Simulation summary

YPd2Ga5 [Immm] / r2SCAN meta-GGA / states at the Fermi level per eV per atom of its element (Y 4d) 0.44 / states at the Fermi level per eV per atom of its element (Pd 4d) 0.17 / states at the Fermi level per eV per atom of its element (Ga 4s) 0.059 / states at the Fermi level per eV per atom of its element (Ga 4p) 0.21
HfZrAl2 [P4/mmm] / r2SCAN meta-GGA / states at the Fermi level per eV per atom of its element (Hf 5d) 0.93 / states at the Fermi level per eV per atom of its element (Zr 4d) 1.02 / states at the Fermi level per eV per atom of its element (Al 3p) 0.25